At the isotropic Eliashberg theory in r2SCAN level, Sr2N (R-3m) shows a superconducting transition temperature from isotropic Eliashberg theory of 0.0 K. At the isotropic Eliashberg theory in r2SCAN level, VMo2C2 (R-3m) shows a superconducting transition temperature from isotropic Eliashberg theory of 6.5 K. At the isotropic Eliashberg theory in r2SCAN level, MgSc5S6 (P-3m1) (spin-orbit: if heavy) shows a superconducting transition temperature from isotropic Eliashberg theory of 5.6 K. According to isotropic Eliashberg theory in r2SCAN, Sc3ZrN4 (Cmmm) has a superconducting transition temperature from isotropic Eliashberg theory of 0.0 K. According to Eliashberg theory (on r2SCAN's linear response, with PBEsol's spin-orbit correction), NbSiTe (P4/nmm) (spin-orbit: if heavy) has a superconducting transition temperature from isotropic Eliashberg theory of 0.0 K, a superconducting transition temperature from anisotropic Eliashberg theory in r2SCAN, including any correction for spin-orbit coupling of 0.0 K, an electron-phonon coupling parameter λel-ph of 0.26, an Allen-Dynes logarithmic average frequency ωln (r2SCAN, any SOC correction included) of 18.0 meV, an electronic heat capacity coefficient calculated with r2SCAN, after any correction for spin-orbit interaction of 3.90 mJ/(mol K²) and a λ⟨ω²⟩ (r2SCAN, with any SOC correction) of 151 meV². At the isotropic Eliashberg theory in r2SCAN level, the cesium silicide CsSi₂ (P3̄m1) (spin-orbit: if heavy) shows a superconducting transition temperature from isotropic Eliashberg theory of 1.1 K.